{"formula": "Na3Y3HgO7", "sg": "R3, rhombohedral", "case": "ion: Cu, by: interstitial, directions: 1", "xc": "HSE06 (on a learned potential's structures, which DFT didn't relax again where its forces were small, with any size correction from that potential's own relaxations, and in HSE06's lattice)", "remark": "here with no correction for the supercell's size", "HSE06-calculated migration energy E_m of Cu_i along the easiest route [eV]": 1.12}